Simulation summary

At the DFT-PBEsol level, Lu4O14Ti3Zr (R-3m, no. 166) shows a unit cell volume (hexagonal axes) of 766.9 Å³ and a number of atoms in the cell of 66. At the DFT-PBEsol level, O18TlW6 (P6mm, no. 183) shows a unit cell volume (Z = 1) of 362.8 Å³. According to PBE+D3(BJ), BInP2 (R3, no. 146) has a unit cell volume (hexagonal axes, Z = 9) of 705.9 Å³ and a volume per atom of 19.61 Å³. According to PBE+U, F6HgNi3O (Cmc21, no. 36) has a unit cell volume of 528.0 Å³ and a number of atoms in the cell of 44. According to hybrid DFT (HSE06), PtPd2Cu (Cmmm) has a unit cell volume (Z = 2) of 114.3 Å³. According to DFT-PBEsol, Pd5Sn (C2/m, no. 12) has a unit cell volume of 183.1 Å³, a number of formula units Z of 2 and a volume per atom of 15.26 Å³. According to DFT (LDA), Ag3Ca (I4/mmm, no. 139) has a unit cell volume of 148.7 Å³ and a number of formula units Z of 2. At the DFT-PBEsol level, Mo4W5 (P-3m1, no. 164) shows a unit cell volume (9 atoms) of 139.7 Å³ and a volume per atom of 15.52 Å³. According to DFT (r2SCAN), Cd2HgSSe2 (P-3m1, no. 164) has a unit cell volume (6 atoms) of 134.6 Å³. According to DFT (r2SCAN), AsGa3Sb2 (P3m1, no. 156) has a unit cell volume of 160.9 Å³, a number of atoms in the cell of 6 and a volume per atom of 26.82 Å³. According to r2SCAN+rVV10, Cs2PdF6 (Fm-3m) has a unit cell volume of 697.7 Å³ and a number of formula units Z of 4. At the DFT (r2SCAN) level, B4Co3Fe (Pm, no. 6) shows a unit cell volume of 61.44 Å³ and a number of formula units Z of 1. At the hybrid DFT (HSE06) level, K2Mn(SO4)2·2H2O (P-1, no. 2) shows a unit cell volume (38 atoms) of 464.7 Å³. According to DFT-PBE, ClCu2I (Pmc21, no. 26) has a unit cell volume of 190.5 Å³ and a number of formula units Z of 2. According to r2SCAN+U, O6RbV2Y (P4/mmm, no. 123) has a unit cell volume (Z = 1) of 143.8 Å³ and a volume per atom of 14.38 Å³. According to SevenNet-0 (machine-learned potential), HfNbO4 (Cmmm, no. 65) has a unit cell volume of 151.1 Å³ and a number of atoms in the cell of 12. At the r2SCAN+U level, Cs3FeCl5 (Cmcm) shows a unit cell volume of 1160 Å³, a number of atoms in the cell of 36 and a volume per atom of 32.22 Å³. At the DFT (r2SCAN) level, S3TaTl (Pnma, no. 62) shows a unit cell volume (Z = 4) of 476.4 Å³. At the DFT (r2SCAN) level, PdSc2Zn (P4/mmm, no. 123) shows a unit cell volume of 72.52 Å³, a number of formula units Z of 1 and a volume per atom of 18.13 Å³. According to DFT-PBE, GeO6Si2 (C2, no. 5) has a unit cell volume of 245.3 Å³, a number of formula units Z of 2 and a volume per atom of 13.63 Å³. According to DFT (r2SCAN), Cu5S7Si2 (Cc, no. 9) has a unit cell volume (Z = 4) of 977.2 Å³. At the DFT-PBEsol level, Al3CoCu2LiNbSc (Pm, no. 6) shows a unit cell volume of 133.9 Å³ and a number of atoms in the cell of 9. According to DFT (LDA), CsH2KPd (I4mm, no. 107) has a unit cell volume (Z = 2) of 216.6 Å³. At the DFT-PBEsol level, CdMg2O8Pt2Zn (Imm2, no. 44) shows a unit cell volume of 323.6 Å³ and a number of formula units Z of 2. At the r2SCAN+U level, Mg2O3V (C2/m, no. 12) shows a unit cell volume of 229.2 Å³ and a number of formula units Z of 4. According to r2SCAN-L, AsCNbTi (P-6m2, no. 187) has a unit cell volume of 110.7 Å³ and a number of atoms in the cell of 8. According to DFT (r2SCAN), V2Zn (Fmmm, no. 69) has a unit cell volume of 160.6 Å³ and a number of formula units Z of 4. According to r2SCAN+rVV10, Hg2SSe3Zn2 (R3m, no. 160) has a unit cell volume (hexagonal axes) of 593.0 Å³ and a number of atoms in the cell of 24. At the PET-MAD-S 1.6 (machine-learned potential) level, AlAs2Hf5Zr (Amm2, no. 38) shows a unit cell volume (18 atoms) of 352.2 Å³. According to DFT-PBEsol, HfNbO8Ti2 (P422, no. 89) has a unit cell volume of 121.3 Å³ and a number of formula units Z of 1. According to PET-OMat-S (machine-learned potential), fcc Ir (Fm-3m) has a unit cell volume (4 atoms) of 58.06 Å³. At the DFT (r2SCAN) level, potassium tetrafluoroborate (KBF4) (I-42m, no. 121) shows a unit cell volume of 183.8 Å³, a number of formula units Z of 2 and a volume per atom of 15.32 Å³.